Simulation summary

Calculations on CaGd2O4 (space group Fd-3m) with r2SCAN yield a volume of the unit cell of 922.3 Å³ and a number of formula units Z of 8. Calculations on KCdCl$_{2}$Br (space group P4/mmm, tetragonal) with HSE06 yield a volume of the unit cell (5 atoms) of 150.1 Å³. With r2SCAN, we obtain for Sc$_{2}$Co$_{2}$Ga$_{3}$ (space group C2/m, monoclinic) a volume of the unit cell of 215.2 Å³ and a number of atoms in the cell of 14. Calculations on Ti3GaC (space group Cmcm) with r2SCAN+SOC yield a volume of the unit cell of 280.9 Å³ and a number of formula units Z of 4.